Compound, Space group, Theory, Energy of formation [eV/atom]
MgBeSn2P2As2, P1, SevenNet-0 (machine-learned potential), -0.25
orthorhombic Al₅Ti₂W, Pmm2, DFT (PBEsol), -0.27
tetragonal B₂GaRh₅Sc₂, P4/mbm, r2SCAN meta-GGA, -0.96
Ge3SnSe2Te2, P4/mmm, PET-OMAD-S (machine-learned potential), -0.15